Q: What does r²SCAN give for CaMgZnIn in F-43m?
A: The cell volume is 362.7 Å³, the number of formula units Z is 4 and the volume per atom is 22.67 Å³.

Q: What does r2SCAN+rVV10 give for trigonal Sr2CdZnO2S2 in P3m1?
A: The cell volume is 160.8 Å³ and the number of formula units Z is 1.

Q: What does GGA-PBEsol give for orthorhombic Zr2MnIr2CuAl2 in Fmm2?
A: The cell volume (64 atoms) is 954.2 Å³ and the volume per atom is 14.91 Å³.

Q: What does r²SCAN give for hexagonal V4ZnC2P in P-6m2?
A: The cell volume is 91.76 Å³ and the number of atoms in the cell is 8.

Task: estimate the SevenNet-l3i5 (machine-learned potential) result for TaNbC2 in R-3m.
Answer: cell volume (hexagonal axes) 136.2 Å³ and number of formula units Z 3

Task: estimate the MACE-MPA-0 (machine-learned potential) result for HfTaNbN3 in Cm.
Answer: cell volume (24 atoms) 265.2 Å³ and volume per atom 11.05 Å³

Task: estimate the r²SCAN result for orthorhombic Au2Cu3AgIn2 intermetallic in C222.
Answer: cell volume 258.4 Å³ and number of atoms in the cell 16

Task: estimate the r²SCAN result for monoclinic La3SbSe2 in C2/m.
Answer: cell volume 736.6 Å³, number of atoms in the cell 24 and volume per atom 30.69 Å³

Q: What does GFN1-xTB (tight binding) give for rhombohedral CSi7 in R3m?
A: The cell volume (hexagonal axes, 24 atoms) is 462.7 Å³.

Task: estimate the PBE+U result for trigonal Na4Cr5O12 (sodium chromium oxide) in P-3.
Answer: cell volume (21 atoms) 229.3 Å³ and volume per atom 10.92 Å³

Task: estimate the HSE result for monoclinic NaLu2HF6 in C2.
Answer: cell volume 1018 Å³ and number of atoms in the cell 80

Task: estimate the GGA-PBEsol result for orthorhombic Fe2PtPd intermetallic in Pmmm.
Answer: cell volume 53.15 Å³ and number of atoms in the cell 4

Task: estimate the HISS result for trigonal InGaPAs in P3m1.
Answer: cell volume 285.9 Å³ and number of atoms in the cell 12

Q: What does r2SCAN+rVV10 give for Na2Mo3Te3O16 in C2?
A: The cell volume (Z = 2) is 653.3 Å³.

Q: What does r²SCAN give for monoclinic Pt14CuGe (platinum copper germanide) in P2?
A: The cell volume is 240.8 Å³ and the number of formula units Z is 1.

Q: What does DFT-LDA give for RbBaAs in F-43m?
A: The cell volume (Z = 4) is 465.4 Å³.